## Fe2TiP2 (P-3m1)
r2SCAN meta-GGA results
ħω_p (intraband, unscreened): 2.59 eV
lowest volume plasmon energy Ep: 9.01 eV
αs (opaque sample): 46 %
luminous transmittance of a 10 nm thick film: 26 %
mean interband ε″ (800–2500 nm): 36

## NiCoHfSi3 (R3m), (0001)-plane biaxial strain: +0.5%
r2SCAN meta-GGA results
volume per atom: 14.5 Å3/atom